DFT results

Ru3Ti2Al intermetallic [P-3m1] by DFT-PBEsol → near-Fermi-level density of states (DOS, window half-width ≈ 0.4 eV) 0.524 states/eV per atom, G_VRH 110.2 GPa, VRH-averaged elastic modulus E 285.4 GPa, highest Gamma-point phonon wavenumber of the calculated cell 352.6 1/cm, formation energy referenced to the Pm-3m phases of RuAl and RuTi -56.35 meV atom⁻¹, Poisson's ratio (Hill) 0.295
Fe2W3O12 [Pc] by r2SCAN+U → magnetization allowing for noncollinear spins 0.00 T, net magnetization per magnetic atom after relaxation of the spin directions 0.00 μB
C10H12O14Y2 [P-1] by r2SCAN+rVV10 (remark: without LO-TO splitting) → top zone-centre optical mode 3480 1/cm
ZnPu2F8 (zinc plutonium fluoride) [C2/m] by DFT-r2SCAN → electron m* (∥ c) 14 m₀
InRh4S8 (indium rhodium sulfide) [F-43m] by DFT-r2SCAN → shear modulus 21.9 GPa, Young's modulus 60.1 GPa, lateral contraction ratio ν 0.37, crystal density 5.05 g/cc, inverse volume compressibility 78.5 GPa, universal anisotropy index A^U 0.73
V2Ir3Mg [P4/mmm] by DFT-PBEsol → ΔHf -0.45 eV per atom
Na2LiIrBr6 (sodium lithium iridium bromide) [P-3m1] by DFT-HSE06 → theoretical band gap 3.11 eV
InB2AsSb2 [P3m1] by DFT-HSE06 → minimum optical phonon frequency ω_min at the Γ point (imaginary modes negative) 18.70 1/cm